Simulation summary

When S_As in ZnGaAsS [No. 160] is calculated with HSE06 hybrid DFT, the transition level above valence band (+1/0) is 1.90 eV and the transition level below conduction band (+1/0) is 0.02 eV.